Calculated properties

Q: What does DFT-r2SCAN give for La2SbS (Imma)?
A: The near-Fermi-level density of states (DOS, window half-width ≈ 0.4 eV) is 0.417 states/eV per atom.

Task: estimate the DFT-r2SCAN result for the Fe-Rh-Al compound FeRh3Al4 (P4/mmm).
Answer: shortest Fe–Al bond length 2.53 angstrom and shortest Rh–Al bond length 2.55 angstrom

Task: estimate the DFT-r2SCAN result for the La-Cu-Ag compound LaCu5Ag (Pnma).
Answer: number of 4d electrons per silver atom in filled states 9.8 and occupied Ag 4d band centre relative to EF -5.03 eV

Task: estimate the r²SCAN+rVV10 result for indium zirconium telluride (InZrTe2) (P-3m1).
Answer: atomic volume 29.6 A^3/atom

Q: What does DFT-PBEsol give for Sn3Ge12Si (P3m1)?
A: The calculated E_gap is 0.00 eV.

Task: estimate the PET-OMat-S (machine-learned potential) result for La2Co3Ge (R-3m).
Answer: bulk modulus B0 97 GPa

Task: estimate the DFT-r2SCAN result for Ta2Nb4C3As3 (C2/c).
Answer: density of electronic states at εF 0.31 per eV per atom

Task: estimate the DFT-HSE06 result for a substitutional ruthenium impurity at the lanthanum site (RuLa) in amorphous O0.6La0.4 (remark: this method missed its lab check; a learned potential made the glass; often inside a band).
Answer: σ of the vertical level E − EV over sites, q = +2 → +3 0.17 eV